{"formula": "C2Cl4N3P", "sg": "Cmcm", "case": "at 1 GPa", "xc": "DD-RSH-CAM", "theoretical band gap E_g [eV]": 7.0}
{"formula": "L12 Ni3In", "xc": "rVV10", "remark": "without LO-TO splitting", "ω_max(Γ) [cm⁻¹]": 242}
{"formula": "barium lead iodide (Ba5PbI4)", "sg": "I4/m", "xc": "r2SCAN+rVV10", "average Ba Bader charge [e]": 1.22, "average Pb Bader charge [e]": -2.16, "average I Bader charge [e]": -0.99}
{"formula": "strontium rhodium protactinium oxide (Sr3Rh2PaO9)", "sg": "C2/m", "xc": "r2SCAN", "nearest-neighbour bond length d(Rh–O) [angstrom]": 1.97, "nearest-neighbour bond length d(Pa–O) [angstrom]": 2.13, "nearest-neighbour bond length d(Sr–O) [angstrom]": 2.56}
{"formula": "RbNaNb2Se4", "sg": "R3m", "xc": "r2SCAN+rVV10", "theoretical density [g/cm^3]": 5.79, "energy relative to competing phases [meV per atom]": 32, "cohesive energy per atom [eV atom⁻¹]": 4.47}
{"formula": "Sc-Ag-Ga compound ScAgGa2", "sg": "Pnma", "xc": "r2SCAN", "C44 [GPa]": 66.4, "C55 [GPa]": 53.2, "C66 [GPa]": 67.3}
{"formula": "Mg8B5N10I", "sg": "Imma", "case": "substitutional Li impurity at the Mg site (LiMg), on the 8i (0.2, 0.25, 0.03) site", "xc": "r2SCAN with HSE06 band edges", "remark": "further charges may be stable", "ZPL (e⁻ capture at q = 0) [eV]": 2.79, "E_rel (e⁻ capture at q = 0) [eV]": 0.71, "mean energy of the phonons coupled to electron capture by a center of charge 0 [meV]": 78, "lower bound on the Huang–Rhys factor S for electron capture in charge state 0": 9.1, "classical barrier height E_b for radiationless electron capture at defect charge 0 [eV]": 1.52, "luminescence band maximum for radiative capture of an electron by the defect with charge 0 [eV]": 2.08}
{"formula": "Tl3UNp2Te6", "sg": "C2/m", "xc": "r2SCAN+rVV10 shifted to the HSE06 gap", "589 nm index of refraction with vibration direction nearly normal to (001)": 3.19, "refractive index along the b axis at 589 nm": 3.39, "index of refraction at 589 nm along a principal axis tilted 8° from a": 3.63}
{"formula": "Bi3O2Se3", "sg": "I4/mmm", "case": "F on Se's site", "xc": "the study of a defect in DD-RSH-CAM (with r2SCAN+rVV10's lattice and size correction)", "defect acceptor level above the VBM (DD-RSH-CAM) [eV]": 0.10, "depth of the deepest CTL from the closest band edge (DD-RSH-CAM functional) [eV]": 0.10}
{"formula": "Ca-In-Al compound Ca6In5Al", "sg": "Cmmm", "xc": "r2SCAN", "volume [A^3/atom]": 28}
{"formula": "YGeS3", "sg": "P21/c", "xc": "r2SCAN", "energy above the convex hull [meV per atom]": 65, "cohesive energy per atom [eV atom⁻¹]": 4.69, "theoretical density [g/cm^3]": 3.83}
{"formula": "iron indium tin oxide (Fe2InSnO6)", "sg": "P1", "xc": "r2SCAN+U shifted to the HSE06 gap", "long-wavelength refractive index": 2.17, "ion-clamped dielectric constant": 4.71, "refractive index n (λ = 589 nm)": 2.31, "long-wavelength birefringence": 0.045, "birefringence at a wavelength of 589 nm": 0.056, "direct-transition absorption onset at α = 1 × 10⁴ cm⁻¹ [eV]": 2.74}
{"formula": "gadolinium orthoferrite (GdFeO3)", "xc": "r2SCAN+U", "single-axis rms displacement u_rms (Gd, 0 K) [angstrom]": 0.032, "single-axis rms displacement u_rms (Fe, 0 K) [angstrom]": 0.037, "single-axis rms displacement u_rms (O, 0 K) [angstrom]": 0.055}
{"formula": "yttrium gold oxide (Y3AuO6)", "sg": "P-1", "case": "hole transport", "xc": "HSE06+SOC", "thermopower at 600 K for a doping level of 1e+18 cm⁻³ [uV/K]": 763, "thermopower at 600 K for a doping level of 1e+19 cm⁻³ [uV/K]": 565, "thermopower at 600 K for a doping level of 1e+20 cm⁻³ [uV/K]": 369, "thermopower at 600 K for a doping level of 1e+21 cm⁻³ [uV/K]": 184}
{"formula": "Na22.22O55.56Si22.22 glass", "case": "substitutional Cr impurity at the Si site (CrSi)", "xc": "HSE06", "remark": "this method missed its lab check; a learned potential made the glass; HSE06 spreads holes too much in silica; only 3 of 6 sites gave a value; often inside a band", "1σ site-to-site variation in the vertical trap level above E_V, charge state change -1 to -2 [eV]": 0.20}
{"formula": "neptunium sulfide (Np3S5)", "sg": "Pnma", "xc": "HSE06", "theoretical direct band gap [eV]": 1.15}
{"formula": "Sr3ScRu2O9", "sg": "P-3m1", "xc": "r2SCAN", "C11 [GPa]": 299, "C12 [GPa]": 106, "C13 [GPa]": 120, "C33 [GPa]": 280, "C44 [GPa]": 113, "C14 [GPa]": -23.5}
{"formula": "Cs3VO3Se", "sg": "P21/m", "xc": "r2SCAN+rVV10 shifted to the HSE06 gap", "long-wavelength refractive index": 1.90, "ion-clamped dielectric constant": 3.62, "refractive index n (λ = 589 nm)": 1.96, "long-wavelength birefringence": 0.073, "birefringence at a wavelength of 589 nm": 0.110, "Abbe number": 20}
{"formula": "Mo8BS16Br3", "sg": "R32", "xc": "r2SCAN with spin-orbit coupling", "VBM spin splitting (r2SCAN) [meV]": 0.000, "coefficient of the k-linear term in the valence-band-edge spin splitting calculated with r2SCAN [eV Å]": 0.00, "r2SCAN Rashba fraction of the VBM spin texture [%]": 0.00, "conduction-band-edge spin splitting calculated with r²SCAN [meV]": 0.000, "valley splitting at the valence band maximum (r2SCAN) [meV]": 0.000}
{"formula": "K2SiS4", "sg": "C2/c", "xc": "r2SCAN", "magnetic moment per atom [μB per atom]": 0.0}
{"formula": "Ba3Zr2VO9", "sg": "C2/m", "xc": "r2SCAN+U", "conduction-band effective mass 3° off the bc-plane normal [m₀]": 1.1, "effective electron mass in the b direction [m₀]": 2.9, "electron mass 3° off the c-axis [m₀]": 7.1}
{"formula": "lanthanum magnesium niobium oxide (La2MgNbO6)", "sg": "R-3", "xc": "r2SCAN", "nearest-neighbour bond length d(Nb–O) [angstrom]": 2.04, "nearest-neighbour bond length d(Mg–O) [angstrom]": 2.07, "nearest-neighbour bond length d(La–O) [angstrom]": 2.40}
{"formula": "GaTe/phosphorene heterobilayer", "xc": "r2SCAN+rVV10", "interlayer binding energy per unit area [meV/Å²]": 15.5, "interlayer separation [angstrom]": 3.63, "interface dipole Δ [eV]": -0.131}
{"formula": "Hg2Zn3Se2Te3", "sg": "R3m", "xc": "PET-MAD-S 1.6 (machine-learned potential)", "volume [A^3/atom]": 29}